First-principles data

* Sb_Ge or Sb_Si at the interface between Si and the Si0.75Ge0.25(001) substrate, 2D concentration of 1.66×10¹⁴ atoms per cm²: hybrid DFT (HSE06) (remark: the alloy is an ordered stand-in) site energy when replacing germanium in the interior of Si0.75Ge0.25, with the main interface site taken as zero 0.00 eV, energy difference (Ge site in the 3rd atomic plane of Si0.75Ge0.25 minus main interface site) 0.00 eV, energy at the Ge site in the second atomic layer of Si0.75Ge0.25 relative to the main interface site 0.00 eV, energy difference ΔE for Si-site substitution in bulk-like Si, measured from the main interface site 0.01 eV
* monoclinic Cs2Bi2PuS6 (cesium bismuth plutonium sulfide) (space group C2/m, No. 12): r²SCAN+rVV10 mean Bader effective charge QB of Cs 0.82 e, mean Bader effective charge QB of Bi 1.38 e, mean Bader effective charge QB of Pu 1.96 e, mean Bader effective charge QB of S -1.06 e
* trigonal NaMnCrCl6 (sodium manganese chromium chloride) (space group P-31c, No. 163): hybrid DFT (HSE06) calculated lowest direct bandgap 3.36 eV
* monoclinic Si9O2N6 (space group P21, No. 4): hybrid DFT (HSE06) calculated band gap 2.60 eV
* Cs2AgSbCl6 double perovskite (space group Fm-3m): r²SCAN+rVV10 phonon contribution to the Helmholtz free energy (T = 50 K) 17 meV atom⁻¹, phonon contribution to the Helmholtz free energy (T = 100 K) 8 meV atom⁻¹, phonon contribution to the Helmholtz free energy (T = 200 K) -24 meV atom⁻¹, phonon contribution to the Helmholtz free energy (T = 298 K) -68 meV atom⁻¹, phonon contribution to the Helmholtz free energy (T = 600 K) -247 meV atom⁻¹, phonon contribution to the Helmholtz free energy (T = 1000 K) -544 meV atom⁻¹
* monoclinic Y2ZnTiO6 (yttrium zinc titanium oxide) (space group P21/c, No. 14), hole carriers: r²SCAN+SOC thermoelectric power at 900 K and a carrier density of 1e+18 cm⁻³ 881 uV/K, thermoelectric power at 900 K and a carrier density of 1e+19 cm⁻³ 682 uV/K, thermoelectric power at 900 K and a carrier density of 1e+20 cm⁻³ 484 uV/K, thermoelectric power at 900 K and a carrier density of 1e+21 cm⁻³ 285 uV/K
* monoclinic intermetallic In8Ga2Bi (space group C2/m, No. 12): DFT (r2SCAN) Bi NQCC (absolute value) 127 MHz, highest Bi NQR frequency 19.8 MHz
* trigonal HgCdS2 (mercury cadmium sulfide) (space group P3m1, No. 156): hybrid DFT (HSE06) calculated lowest direct bandgap 1.18 eV, calculated band gap in the presence of spin-orbit coupling 1.16 eV, calculated spin-orbit-corrected direct band-gap energy 1.16 eV
* non-crystalline Ge13S31Se56: r²SCAN+rVV10 (remark: a learned potential made the glass) density ρ 3.556 g/cm³, Young's modulus 10.1 GPa, average number of nearest neighbors per atom 2.26, avg. bond length 2.290 Å, ΔE_form -0.0326 eV/atom
* orthorhombic K2MnSe2 (potassium manganese selenide) (space group Ibam, No. 72): r²SCAN+rVV10 root mean square displacement (RMSD) of Se along the crystallographic a axis at 298 K 0.152 Å, b-axis RMS displacement of Se at 298 K 0.140 Å, rms displacement of Se along c at 298 K 0.122 Å
* orthorhombic intermetallic CaAgSn2 (space group Cmcm, No. 63): DFT (r2SCAN) ε1 at 633 nm 2.7, ε2 at 633 nm 15
* tetragonal Sr2Pt3AgSi4 (strontium platinum silver silicide) (space group P-4m2, No. 115): DFT (r2SCAN) stiffness coefficient c11 190 GPa, stiffness coefficient c12 64.7 GPa, stiffness coefficient c13 94.2 GPa, stiffness coefficient c33 182 GPa, stiffness coefficient c44 62.5 GPa, stiffness coefficient c66 32.3 GPa
* tetragonal intermetallic Ti5MoCo4 (space group P4/mmm, No. 123): DFT (PBEsol) average volume per atom 13.2 A^3/atom
* Y2Mo0.25Ti1.75O7 (space group Fd-3m, No. 227), random solid solution: r²SCAN+U average volume per atom 11.8 A^3/atom
* YAl7N8 (space group Cm), Mn on Y's site: r²SCAN with HSE06 band edges (remark: Its formation energy is below zero at every Fermi level, so either the crystal takes up this defect in bulk, or a competing phase that would limit it isn't listed) (2+/+) thermodynamic transition level above the valence band edge 1.27 eV, (2+/+) thermodynamic transition level below the conduction band edge 3.26 eV
* tetragonal ScPt6Sb (scandium platinum antimonide) (space group P4/mmm, No. 123): hybrid DFT (HSE06) calculated band gap in the presence of spin-orbit coupling 0.00 eV
* monoclinic Sr3CaHf4O12 (strontium calcium hafnium oxide) (space group Pm, No. 6), O vacancy, 1b site (0.07, 0.5, 0.51): r²SCAN with HSE06 band edges (remark: further charges may be stable) ZPL (h⁺ capture at q = +1) 3.58 eV, mean phonon energy Eph for capture of a hole by the +1 charge state 54 meV, emission peak energy for radiative hole capture in charge state +1 2.61 eV
* cubic intermetallic CePtBi (space group F-43m, No. 216): r²SCAN+rVV10 average volume per atom 26.6 A^3/atom
* monoclinic Mg5SnV12O36 (magnesium tin vanadium oxide) (space group C2/m, No. 12): DFT (r2SCAN) bulk modulus B 69 GPa
* rhombohedral Li8PbO6 (lithium lead oxide) (space group R-3, No. 148), Al substituting for Pb, at the allowed chemical potentials that minimize its formation energy: r²SCAN with HSE06 band edges (remark: further charges may be stable) defect formation energy at mid-gap 1.64 eV
* orthorhombic intermetallic Ca4Au3Sn (space group Pmm2, No. 25): DFT (r2SCAN) mean Bader effective charge QB of Ca 1.39 e, mean Bader effective charge QB of Au -1.42 e, mean Bader effective charge QB of Sn -1.29 e
* V4SiAs2 (space group I4/mcm): r²SCAN+SOC V orbital moment for magnetization along the c axis -0.010 μB, V orbital magnetic moment (spin quantization axis along a) -0.010 μB
* tetragonal CaMnRhP2 (calcium manganese rhodium phosphide) (space group I-4m2, No. 119): MACE-MPA-0 (machine-learned potential) lowest zone-center optical phonon frequency (negative if imaginary) 143.9 1/cm
* orthorhombic Ca2Al2Hf2O9 (calcium aluminum hafnium oxide) (space group Pbcn, No. 60), F substituting for O, 8d site (0.01, 0.23, 0.93): r²SCAN with HSE06 band edges (remark: further charges may be stable) PL FWHM (300 K, hole capture, initial charge 0) 0.75 eV